Calculated properties

According to r2SCAN, Au4ZnBi (P4/mmm) has an Au 5d electron count per atom (filled states) of 9.8, a centroid of the occupied Au 5d PDOS (EF = 0) of -4.57 eV, a Zn 3d electron count per atom (filled states) of 10, a centroid of the occupied Zn 3d PDOS (EF = 0) of -7.88 eV, a Bi 6s electron count per atom (filled states) of 1.9 and a centroid of the occupied Bi 6s PDOS (EF = 0) of -11.10 eV.

According to r2SCAN, CeB (No. 63) has a rigidity modulus of 27 GPa and a modulus of elasticity in tension of 68 GPa.